First-principles data

formula & space group & method & result \\
\hline
ordered Ba$_{0.75}$Sr$_{0.25}$I$_2$ & I4/mmm & r2SCAN+rVV10 & V$_{zz}$(Sr) 0.00 ×10²¹ V/m²; V$_{zz}$(I) 2.71 ×10²¹ V/m²; asymmetry parameter of the electric field gradient at I 0.12; abs(C$_Q$) for I 45.1 MHz; highest pure quadrupole resonance frequency of iodine 13.5 MHz \\
Nb4C2AsS & P-6m2 & r²SCAN & V$_{zz}$(C) 0.38 ×10²¹ V/m²; asymmetry parameter of the electric field gradient at C 0.00; V$_{zz}$(As) -3.73 ×10²¹ V/m²; asymmetry parameter of the electric field gradient at As 0.00; abs(C$_Q$) for As 28.1 MHz; highest pure quadrupole resonance frequency of arsenic 14.0 MHz \\
cesium rubidium bismuth chloride CsRb$_2$BiCl$_6$ & P2$_1$/c & r2SCAN+rVV10 & V$_{zz}$(Cs) 5.99 ×10²¹ V/m²; asymmetry parameter of the electric field gradient at Cs 0.96; abs(C$_Q$) for Cs 0.497 MHz; highest pure quadrupole resonance frequency of cesium 0.096 MHz; V$_{zz}$(Rb) 3.16 ×10²¹ V/m²; asymmetry parameter of the electric field gradient at Rb 0.43 \\
VMoSi & P-62m & r²SCAN & V$_{zz}$(V) -2.41 ×10²¹ V/m²; asymmetry parameter of the electric field gradient at V 0.53; abs(C$_Q$) for V 3.03 MHz; highest pure quadrupole resonance frequency of vanadium 0.631 MHz; V$_{zz}$(Mo) 6.47 ×10²¹ V/m²; asymmetry parameter of the electric field gradient at Mo 0.12 \\
Rh$_4$IrCu intermetallic & C2/m & r²SCAN & V$_{zz}$(Cu) 0.30 ×10²¹ V/m²; asymmetry parameter of the electric field gradient at Cu 0.94; abs(C$_Q$) for Cu 1.61 MHz; highest pure quadrupole resonance frequency of copper 0.914 MHz \\
HgZn$_2$TeO$_6$ & C2/c & r²SCAN & V$_{zz}$(Zn) 7.93 ×10²¹ V/m²; asymmetry parameter of the electric field gradient at Zn 0.62; abs(C$_Q$) for Zn 23.4 MHz; highest pure quadrupole resonance frequency of zinc 6.60 MHz; V$_{zz}$(Te) -4.38 ×10²¹ V/m²; asymmetry parameter of the electric field gradient at Te 0.49 \\
NbSn$_3$ intermetallic & Imm2 & r²SCAN & V$_{zz}$(Nb) 6.94 ×10²¹ V/m²; asymmetry parameter of the electric field gradient at Nb 0.62; abs(C$_Q$) for Nb 53.7 MHz; highest pure quadrupole resonance frequency of niobium 8.66 MHz \\
FeCoPdPt & I-4m2 & r²SCAN & V$_{zz}$(Fe) -1.55 ×10²¹ V/m²; asymmetry parameter of the electric field gradient at Fe 0.00; V$_{zz}$(Co) -4.35 ×10²¹ V/m²; asymmetry parameter of the electric field gradient at Co 0.00; abs(C$_Q$) for Co 44.2 MHz; highest pure quadrupole resonance frequency of cobalt 9.47 MHz \\
NH$_4$AsO$_2$ & P2$_1$/c & r2SCAN+rVV10 & V$_{zz}$(N) 0.63 ×10²¹ V/m²; asymmetry parameter of the electric field gradient at N 0.58; abs(C$_Q$) for N 0.310 MHz; highest pure quadrupole resonance frequency of nitrogen 0.277 MHz; V$_{zz}$(As) -29.6 ×10²¹ V/m²; asymmetry parameter of the electric field gradient at As 0.37 \\
lanthanum ytterbium osmium silicide LaYbOs$_2$Si$_2$ & P4mm & r²SCAN & V$_{zz}$(La) -9.06 ×10²¹ V/m²; asymmetry parameter of the electric field gradient at La 0.00; abs(C$_Q$) for La 45.1 MHz; highest pure quadrupole resonance frequency of lanthanum 9.67 MHz \\
Ca$_2$Au$_7$In intermetallic & P$\bar{4}$m2 & r²SCAN & V$_{zz}$(Ca) 2.59 ×10²¹ V/m²; asymmetry parameter of the electric field gradient at Ca 0.22; abs(C$_Q$) for Ca 2.55 MHz; highest pure quadrupole resonance frequency of calcium 0.545 MHz; V$_{zz}$(In) -1.36 ×10²¹ V/m²; asymmetry parameter of the electric field gradient at In 0.00 \\
Tl$_2$ZrI$_5$Cl & I4mm & r2SCAN+rVV10 & V$_{zz}$(Tl) 1.49 ×10²¹ V/m²; asymmetry parameter of the electric field gradient at Tl 0.10; V$_{zz}$(Zr) -7.16 ×10²¹ V/m²; asymmetry parameter of the electric field gradient at Zr 0.00; abs(C$_Q$) for Zr 30.5 MHz; highest pure quadrupole resonance frequency of zirconium 9.14 MHz \\